CrTiN₂ (chromium titanium nitride) in P6₃/mmc / DFT (PBE) / volume of the unit cell 74.04 Å³ / number of atoms in the cell 8
TaRhNi2 in I-4m2 / MACE-MPA-0 (machine-learned potential) / volume of the unit cell (8 atoms) 106.9 Å³
ordered GaAs₀.₇₅Sb₀.₂₅ in Pmm2 / DFT (r2SCAN) / volume of the unit cell 193.6 Å³ / number of atoms in the cell 8
Ta₃VSe₁₀ (tantalum vanadium selenide) in Amm2 / DFT (PBEsol) / volume of the unit cell (Z = 2) 875.5 Å³
Nb-Ta compound Nb₁₁Ta in Cmmm / MACE-MPA-0 (machine-learned potential) (remark: doubtful: it relaxed to a cell whose proportions differ from the given one's by over 8%) / volume of the unit cell (24 atoms) 438.5 Å³
LiInTe2 in I4/mcm / PET-MAD-S 1.6 (machine-learned potential) / volume of the unit cell (16 atoms) 473.9 Å³ / volume per atom 29.62 Å³
rhombohedral perovskite lanthanum aluminate / MS1 / volume of the unit cell (hexagonal axes, 30 atoms) 328.9 Å³
V5Cu in Cmmm / hybrid DFT (HSE06) / volume of the unit cell 154.8 Å³ / number of atoms in the cell 12
KBa2Nb2MoO9 in Cmcm / DFT (r2SCAN) / volume of the unit cell 804.6 Å³ / number of formula units Z 4
spinel zinc rhodium oxide / DFT (r2SCAN) / volume of the unit cell (56 atoms) 618.8 Å³
K16Ti15OsS40 in P1 / r²SCANh / volume of the unit cell (Z = 1) 1737 Å³
Co₂InAlO₆ (cobalt indium aluminum oxide) in P2₁/c / r²SCAN+U / volume of the unit cell (80 atoms) 747.2 Å³
CaLaCoCuGe2N2 in Pmm2 / DFT (r2SCAN) / volume of the unit cell (Z = 1) 125.7 Å³
Ga₂Al₂TeSe₅ in P1 / PET-MAD-S 1.6+D3(BJ) (machine-learned potential) / volume of the unit cell (10 atoms) 260.5 Å³
PbFBr in P4/nmm / vdW-DF / volume of the unit cell (6 atoms) 149.2 Å³
Nb-Ni-Ru compound Nb₄NiRu in P2/m / DFT (PBEsol) (remark: doubtful: it relaxed to a cell whose proportions differ from the given one's by over 8%) / volume of the unit cell 95.32 Å³ / number of formula units Z 1 / volume per atom 15.89 Å³
Y-Ti-Ga compound YTi₂Ga₄ in I4/mmm / DFT (r2SCAN) / volume of the unit cell (14 atoms) 245.9 Å³ / volume per atom 17.56 Å³
BaSnO3 in C2/c / DFT (r2SCAN) / volume of the unit cell 668.5 Å³ / number of atoms in the cell 40
Ru-Cu compound RuCu₇ in Fm-3m / PET-OMat-S (machine-learned potential) / volume of the unit cell (Z = 4) 390.9 Å³
Y-Pt-In-Al compound Y₂Pt₄InAl in P-3m1 / DFT (r2SCAN) / volume of the unit cell (8 atoms) 155.6 Å³
Cd₃SiS₂F₆ in P-3m1 / HSE06+D3 / volume of the unit cell 208.4 Å³ / number of atoms in the cell 12
Ba₈BiZn₄W₃O₂₄ in Pm-3m / DFT (r2SCAN) / volume of the unit cell (Z = 1) 546.8 Å³
Be₂SnSiN₄ in Ama2 / DFT-LDA / volume of the unit cell 301.5 Å³ / number of atoms in the cell 32
Nb₃ReS₄Se₄ in P3m1 / PBE+D3(BJ) / volume of the unit cell (Z = 1) 233.1 Å³ / volume per atom 19.43 Å³
Hf₂NTe in Pmm2 / MACE-MPA-0 (machine-learned potential) (remark: doubtful: it relaxed to a cell whose proportions differ from the given one's by over 8%) / volume of the unit cell (Z = 1) 71.13 Å³
Zr₂SnO₆ (zirconium tin oxide) in P2₁/c / r²SCAN+rVV10 / volume of the unit cell (18 atoms) 215.5 Å³ / volume per atom 11.97 Å³
cadmium oxide in Pm-3n / hybrid DFT (HSE06) / volume of the unit cell 243.5 Å³ / number of atoms in the cell 12 / volume per atom 20.29 Å³
In₂NbPO₈ in Amm2 / hybrid DFT (HSE06) / volume of the unit cell 324.0 Å³ / number of atoms in the cell 24
Tl₁₅Sr₁₆AuBr₃₂Cl₁₆ in P1 / r²SCAN+rVV10 / volume of the unit cell 2637 Å³ / number of atoms in the cell 80
In3AlSb4 in P3m1 / PET-OMAD-S (machine-learned potential) / volume of the unit cell 265.0 Å³ / number of atoms in the cell 8
FeCoTlAs2 in P4/nmm / DFT (r2SCAN) / volume of the unit cell (10 atoms) 202.1 Å³
Al-Mo-Cu compound Al₃Mo₂Cu in P4/mmm / PET-OMat-S (machine-learned potential) / volume of the unit cell 90.26 Å³ / number of atoms in the cell 6